{"formula": "SrCa2SiO", "sg": "P4/mmm", "xc": "r²SCAN", "energy above hull [meV/atom]": 60, "cohesive energy [eV/atom]": 4.25, "states at Fermi level [per eV per atom]": 0.006, "unenhanced Sommerfeld coefficient [mJ/(mol K²)]": 0.065, "density [g/cm³]": 3.15}
{"formula": "Hf-Ir-Sn compound Hf2Ir2Sn", "sg": "P4/mbm", "xc": "r²SCAN", "energy above hull [meV/atom]": 60, "cohesive energy [eV/atom]": 6.88, "states at Fermi level [per eV per atom]": 0.15, "unenhanced Sommerfeld coefficient [mJ/(mol K²)]": 1.70, "density [g/cm³]": 15.29, "formation energy with spin-orbit coupling [eV/atom]": -0.832}
{"formula": "sodium nickel zinc oxide (Na2NiZnO4)", "sg": "P2/m", "case": "+1.2% strain applied along the [100] axis", "xc": "PBEsol+DMFT", "electronic heat capacity coefficient γ [mJ/(mol K²)]": 11.168}
{"formula": "La3Ga4Si6", "sg": "P-3m1", "xc": "r²SCAN", "energy above hull [meV/atom]": 103, "cohesive energy [eV/atom]": 4.40, "states at Fermi level [per eV per atom]": 0.44, "unenhanced Sommerfeld coefficient [mJ/(mol K²)]": 13.7, "density [g/cm³]": 5.08}
{"formula": "MgAg2Sn", "sg": "P4/mmm", "xc": "r²SCAN", "energy above hull [meV/atom]": 44, "cohesive energy [eV/atom]": 2.76, "states at Fermi level [per eV per atom]": 0.28, "unenhanced Sommerfeld coefficient [mJ/(mol K²)]": 2.60, "density [g/cm³]": 7.67, "formation energy with spin-orbit coupling [eV/atom]": -0.078}
{"formula": "molybdenum chromium germanide (MoCr2Ge)", "sg": "Ama2", "xc": "PBEsol+DMFT", "electronic heat capacity coefficient γ [mJ/(mol K²)]": 8.736}
{"formula": "Cu2HgSnTe3S", "sg": "Cm", "xc": "r²SCAN+rVV10", "isochoric heat capacity (50 K) [J/(mol K)]": 91.2, "isochoric heat capacity (100 K) [J/(mol K)]": 148.8, "isochoric heat capacity (200 K) [J/(mol K)]": 183.2, "isochoric heat capacity (298 K) [J/(mol K)]": 191.2, "isochoric heat capacity (600 K) [J/(mol K)]": 197.6, "isochoric heat capacity (1000 K) [J/(mol K)]": 199.2}
{"formula": "chromium tin vanadium telluride (CrSnV3Te8)", "sg": "R3m", "xc": "r²SCAN+rVV10", "energy above hull [meV/atom]": 47, "cohesive energy [eV/atom]": 3.69, "states at Fermi level [per eV per atom]": 0.24, "unenhanced Sommerfeld coefficient [mJ/(mol K²)]": 7.3, "density [g/cm³]": 6.14, "formation energy with spin-orbit coupling [eV/atom]": -0.446}